Computed values

PtS (P42/mmc), -4.5% biaxial strain in the (001) plane | r²SCAN | unit-cell parameter a 3.339 Å | c-axis lattice parameter 6.344 Å | D_calc 10.66 g/cm3 | mean distance to the closest neighbouring atom 2.303 Å | minimum first-shell coordination distance d_min of S 2.303 Å | maximum first-shell S–neighbour separation r_max 2.303 Å; vs measured: unstrained PtS (P42/mmc): density 10.25 g/cm³; unstrained PtS (tetragonal, P42/mmc): a = 3.477 Å
B₂AsSb (#115) | GGA-PBEsol | minimum optical phonon frequency ω_min at the Γ point (imaginary modes negative) 153.4 cm^-1 | mean κ_lat (T = 300 K) 294.8 W/(m·K) | lattice contribution to the thermal conductivity normal to the c axis at 300 K 340.5 W/(m·K) | κL along the c axis at 300 K 203.4 W/(m·K) | directionally averaged lattice thermal conductivity at 300 K without isotope scattering 386.5 W/(m·K)
TiSi₃C₄ (#115), under biaxial strain of +1% in the (001) plane | GFN1-xTB (tight binding) (remark: doubtful) | me* 4.97 m₀
KTa3S6 (R32) | r2SCAN+rVV10 | D_calc 5.48 g/cm3 | energy above the convex hull of competing phases -18 meV atom⁻¹ | cohesive energy (E_coh) 5.81 eV atom⁻¹ | electronic density of states at the Fermi level N(EF) 0.42 per eV per atom
VReF₆ (vanadium rhenium fluoride) (#148) | r2SCAN+U | D_calc 5.32 g/cm3
AlBNP (P3m1) | GGA-PBEsol | D_calc 3.006 g/cm3 | mean distance to the closest neighbouring atom 1.766 Å | unit-cell parameter a 3.155 Å | c-axis lattice parameter 5.305 Å | Al-site bond length averaged over the 3 nearest neighbours 1.905 Å
Ca₂YCuS₄ (calcium yttrium copper sulfide) (#38) | HSE | calculated smallest direct band-gap energy Eg,dir 2.17 eV
ZrPtGe (F-43m), -1% biaxial strain in the (111) plane | GGA-PBEsol | unit-cell parameter a 6.104 Å | D_calc 10.48 g/cm3 | mean distance to the closest neighbouring atom 2.636 Å | minimum first-shell coordination distance d_min of Ge 2.634 Å | maximum first-shell Ge–neighbour separation r_max 2.671 Å | strain perpendicular to the (111) plane 0.837 %